Computed values

formula & space group & system & functional & remark & result \\
\hline
amorphous Ta54Si25Zr21 oxide & - & - & r²SCAN+rVV10 & a learned potential made the glass & dens. 5.90 g/cc \\
TaNb$_2$HfC$_4$ & P3m1 & - & PET-OMat-S (machine-learned potential) & - & atomic volume 13.8 Å³ per atom \\
Hg$_3$AsSe$_4$I & P6$_3$mc & at 300 K & r²SCAN+rVV10 & - & κ$_{ph}$ ∥ a 0.52 W/m-K; κ$_L$ along b 0.52 W/m-K; κ$_{lat}$ (c axis) 0.26 W/m-K \\
La$_2$Pd$_3$InSn$_4$ & P$\bar{4}$m2 & - & r²SCAN & - & ρλ product along the least favorable axis 39.7 ×10⁻¹⁶ Ω m² \\
La$_4$Ti$_3$O$_8$S$_4$ & C2 & - & HSE06 & - & theoretical minimum direct band gap 2.32 eV; theoretical band gap in the presence of spin-orbit coupling 2.28 eV \\
BiNbO$_4$ & P6$_3$ & - & r²SCAN & - & high-frequency dielectric constant ε$_∞$ (r2SCAN) 3.97 \\
CdSnP$_2$(110) [I$\bar{4}$2d]/AlInP$_2$(100) [P$\bar{4}$m2] [zincblende (110)] junction & - & - & r²SCAN+rVV10 with dielectric-dependent hybrid r²SCAN band edges & not checked against measurements & valence band step from the substrate to the film 0.33 eV; conduction band step from the substrate to the film -0.75 eV \\
Cd$_4$Zn$_2$Se$_2$Te$_3$S & P1 & -1% biaxial strain in the (100) plane & PBEsol & - & frequency of the lowest Γ-point optical mode (negative values denote imaginary frequencies) 33.39 cm⁻¹ \\
CsGdTeS & P-6m2 & - & HSE06 & - & theoretical minimum direct band gap 1.92 eV; theoretical band gap in the presence of spin-orbit coupling 1.70 eV \\
ZrH$_2$Cl$_6$ & C2/c & - & r²SCAN+rVV10 & - & effective mass m$_n$* for electrons 17° away from the c axis 4.6 m₀; effective electron mass at 17° to the a* axis 6.7 m₀; effective mass of electrons along the crystallographic b axis 8.3 m₀ \\
CuZn7Al7GeP8S8 & R3m & - & r²SCANh & - & theoretical energy gap 1.69 eV \\
YNbB$_3$ & P2$_1$/m & - & r²SCAN & - & elastic shear modulus 152 GPa; Young's modulus E 357 GPa; transverse contraction ratio 0.17; mass per unit volume 5.83 g/cc; modulus of hydrostatic compression 181 GPa; universal anisotropy factor A$_U$ 0.31 \\
SnGe$_2$(01$\bar{1}$3) surface & P$\bar{3}$m1 & - & r²SCAN & - & surface energy σ 0.86 J m-2 \\
Sr2Ti2Sb2OF2 & I4/mmm & - & r²SCAN & - & atomic volume 19.7 Å³ per atom \\
Zr$_4$TaC$_4$(100) surface & I4/m & 14.5 Å film & HISS & doubtful: it includes the strain energy of another functional's geometry & surface energy σ 2.53 J m-2 \\
Ba$_3$InHf$_2$O$_9$ & P$\bar{3}$m1 & - & r²SCAN & - & barium 5d density of states at the Fermi energy per eV per barium atom 0.034; indium 5s density of states at the Fermi energy per eV per indium atom 0.001; indium 5p density of states at the Fermi energy per eV per indium atom 0.011; hafnium 5d density of states at the Fermi energy per eV per hafnium atom 0.012; oxygen 2p density of states at the Fermi energy per eV per oxygen atom 0.80 \\
Ni$_2$WSe$_4$ & I$\bar{4}$2m & - & HSE06 & - & theoretical minimum direct band gap 1.76 eV \\
PdCu$_3$(100) [Pm$\bar{3}$m] contact to BiOF(001) [P4/nmm] & - & - & r²SCAN+rVV10 with HSE06 band edges & this method failed a lab check: a barrier's change between two metals on one substrate & p-type Schottky barrier 3.22 eV \\
ZrNbMoCu & F$\bar{4}$3m & - & HSE06 & - & elastic stiffness constant C$_{44}$ 44.13 GPa; ν$_H$ 0.383; longitudinal wave speed c$_L$ in a polycrystal 5.172 km s⁻¹; polycrystalline transverse sound velocity 2.252 km s⁻¹; Debye temperature (elastic) 295.2 K \\
CsYI$_4$ & C2/c & - & r²SCAN + SOC & - & r2SCAN band gap with spin-orbit coupling 3.12 eV \\
KNp$_2$Br$_6$ & C2/m & - & HSE06 & - & theoretical minimum direct band gap 1.32 eV \\
TiTa$_2$C & Cmmm & - & SCAN & - & near-Fermi-level density of states (DOS, window half-width ≈ 0.2 eV) 0.587 states/eV per atom; avg. Fermi velocity v$_F$ 3.330 10⁵ m/s \\
Ag2ZrTe3 & C2/m & - & r²SCAN + SOC & The undoped crystal's own electrons and holes change the coefficient by 10 μV/K or more up to 10¹⁹ per cm³ at 600 K and up to 10²⁰ at 900 K, and the second set's often at heavier doping and lower temperature too. Those values hang on the gap, and on giving electrons and holes the same relaxation time. r2SCAN usually makes a gap too narrow & σ$_3$/τ (undoped, 300 K) 0.00016 ×10¹⁸ per Ω m s; σ$_3$/τ (undoped, 600 K) 0.042 ×10¹⁸ per Ω m s; σ$_3$/τ (undoped, 900 K) 0.31 ×10¹⁸ per Ω m s \\
RuTa3Se8 & Imm2 & - & r²SCAN+rVV10 & - & ruthenium 4d occupation number per atom 7.0; occupied Ru 4d band center relative to the Fermi level -3.23 eV; tantalum 5d occupation number per atom 3.9; selenium 4p occupation number per atom 4.3; occupied Se 4p band center relative to the Fermi level -3.59 eV \\